First-principles data

## Mg3V2O8 (Cmce), Ti substituting for Mg (site 2 of 2), 1 in 6
LDA+U results
total spin magnetic moment of the cell: 2 Bohr magnetons
highest spin moment of any atom: 0.913 Bohr magnetons

## rhombohedral ThOHCl (R3̄m), neutral V_Cl center, 32-atom cell
r²SCAN+D4 results
total spin magnetic moment of the cell: 1 Bohr magnetons
highest spin moment of any atom: 0.054 Bohr magnetons